DFT results

Formula  Symmetry  Theory  Result
Th2Ta6O19  P63/mcm  r²SCAN  unit cell volume (Z = 2) 706.3 Å³; volume per atom 13.08 Å³
Ni15Zn4Ge  #123  r²SCAN  unit cell volume (20 atoms) 220.6 Å³; volume per atom 11.03 Å³
SrCa6La  C2/m  r²SCAN  volume of the conventional unit cell 713.9 Å³; number of atoms in the cell 16
Ti2Ir2Cu2GaAl  P-4m2  r²SCAN  cell volume 111.5 Å³; number of formula units Z 1; volume per atom 13.94 Å³
RuGa2  #70  GGA-PBE  unit cell volume (24 atoms) 346.6 Å³
GeTe  Pnma  r²SCAN  conventional cell volume 238.8 Å³; number of formula units Z 4
Cd7ZnS8  #156  SG4  volume of the unit cell 385.7 Å³; number of formula units Z 1
BeTaBO5  P21/c  HSE06  volume of the unit cell 272.0 Å³; number of formula units Z 4
CeSnI6  #163  r2SCAN+rVV10  unit cell volume 673.1 Å³; number of atoms in the cell 16
TiSb2  #140  r²SCAN  volume of the unit cell (Z = 4) 260.2 Å³; volume per atom 21.68 Å³
In6BP4As3  #160  GGA-PBEsol  unit-cell volume (hexagonal axes, 42 atoms) 1031 Å³
Y2BiTeO8  Cmmm  r²SCAN  unit-cell volume (24 atoms) 338.6 Å³; volume per atom 14.11 Å³